orthorhombic BAl3PSbAs2 (No. 38) was studied in PBE, where its unit cell volume (Z = 2) equals 348.0 Å³.
Within PBEsol, orthorhombic Hf2PdSi2 (No. 71) is found to have a unit cell volume (10 atoms) of 162.3 Å³.
MgAg2Cd (P4/mmm) was studied in LAK, where its unit cell volume equals 80.00 Å³ and its number of formula units Z equals 1.
Within r2SCAN, CuAlTe2 (I-42d) is found to have a unit cell volume (Z = 4) of 437.9 Å³.